Sm₂Tl [Pmmn] | r²SCAN | mean interband ε2 from 800 to 2500 nm 33
H₂PaSiTc [Cmcm] | r²SCAN | field gradient Vzz (H) 0.44 ×10²¹ V/m² | field gradient's asymmetry (H) 0.02 | quadrupole coupling size (H) 0.030 MHz | highest NQR line (H) 0.023 MHz
AsHSr [R3m] | r²SCAN | energy above hull 0.0 meV/atom | cohesive energy 3.21 eV/atom | density 4.05 g/cm³
Ga₄MoTi₃ [Pmn2₁] | r²SCAN | interband ε2 (0.5 eV) 79 | interband ε2 (0.75 eV) 47 | interband ε2 (1 eV) 37 | interband ε2 (1.25 eV) 27 | interband ε2 (1.5 eV) 24 | interband ε2 (2 eV) 22
CaIrAl2 [Pnma] | r²SCAN | quadrupole coupling size (Al) 16.1 MHz | highest NQR line (Al) 4.53 MHz
Al₂As₂CsO₇Rb [Imm2] | r²SCAN | distance to the next valence band 0.50 eV
HNaSe [P4/nmm] | LDA | median energy of the optical transitions 6.016 eV
Rh₂S₃Sn₃ [R3̄] | HSE06 | theoretical band gap 1.00 eV
KScW2O8 [C2/c] | r2SCAN shifted to the HSE06 gap | refractive index at long wavelengths 2.14 | electronic permittivity 4.57 | refractive index at 589 nm 2.20 | birefringence at long wavelengths 0.071 | birefringence at 589 nm 0.080 | Abbe number 26
CsEuCl3 [Pm-3m] | r2SCAN+rVV10 | volume 34.8 Å³ per atom
GaIn₃LuN₅ [R3m] | HSE06 | theoretical band gap 1.23 eV
In₂Mg [P2/m] | r²SCAN | unscreened plasma energy of free electrons 8.45 eV | least unscreened plasma energy over polarisations 8.22 eV | lowest plasmon 11.35 eV | plasmonic quality −ε1/ε2 at 633 nm 2.2 | sunlight absorbed by an opaque piece 12 % | daylight through a 10 nm film 14 %
Br₂NbSe₂ [P1̄], positive charge carriers (holes) | r2SCAN + SOC (remark: The undoped crystal's own electrons and holes change the coefficient by 10 μV/K or more up to 10¹⁸ per cm³ at 900 K, and the second set's often at heavier doping and lower temperature too. Those values hang on the gap, and on giving electrons and holes the same relaxation time. r2SCAN usually makes a gap too narrow. HSE06 gives these bands a gap of 1.84 eV) | Seebeck coefficient at 300 K (doping 1e+18 per cm³) 644 μV/K | Seebeck coefficient at 300 K (doping 1e+19 per cm³) 446 μV/K | Seebeck coefficient at 300 K (doping 1e+20 per cm³) 251 μV/K | Seebeck coefficient at 300 K (doping 1e+21 per cm³) 81 μV/K
Ni₂PtSb₆ [P3̄1m] | r²SCAN | field gradient Vzz (Ni) 0.61 ×10²¹ V/m² | field gradient's asymmetry (Ni) 0.00 | quadrupole coupling size (Ni) 2.41 MHz | highest NQR line (Ni) 1.20 MHz | field gradient Vzz (Sb) 13.7 ×10²¹ V/m² | field gradient's asymmetry (Sb) 0.56
I-42d CuBSe2(103) on I-42d CuGaS2(103) | r2SCAN+rVV10 with HSE06 band edges (remark: not checked against measurements) | valence offset (film less substrate) 0.49 eV | conduction offset (film less substrate) 0.65 eV
Ba₄CoNi₃S₈ [Amm2] | r²SCAN | mean Bader basin volume (Ba) 25.8 Å³ | mean Bader basin volume (Ni) 11.4 Å³ | mean Bader basin volume (Co) 11.3 Å³ | mean Bader basin volume (S) 26.6 Å³